formula  symmetry  case  theory  remark  hole eff. mass (directional harmonic avg.) [m_0]
C₁₂H₁₆CdN₂O₈  C2/m  at 3 GPa  r²SCAN+D3(BJ)  doubtful  2.846
MgZnPbTiO6  R3  on the lattice of MgZnPbMnO6  LDA  -  2.010
LaGaIn₂O₆  R-3  -  PBEsol  doubtful  1.685
CdHgZn2S4  P-42m  -  SOGGA  -  0.251